First-principles data

La2GeSe in No. 15; r2SCAN+rVV10; worst-axis resistivity scaling figure of merit ρ_0 × λ: 157 ×10⁻¹⁶ Ω m²